According to r²SCAN, NiPd3Sb2 [Cmc21] has an interband ε2 (3 eV) of 10 and an interband ε2 (5 eV) of 7.9.

According to r²SCAN, the (01-12) facet of Chevrel phase HoMo6Se8 (terminated by Se over Se and Mo) has a work function of 5.10 eV.